Formula & Space group & Functional & Modulus of rigidity (G) [GPa] & Young's modulus [GPa] & Transverse contraction ratio & Crystal density [g/cm^3] & Inverse volume compressibility [GPa] & Universal anisotropic index \\
\hline
BaGaGe & P6$_{3}$/mmc & DFT-r2SCAN & 37.2 & 87.9 & 0.18 & 5.55 & 45.6 & 0.09 \\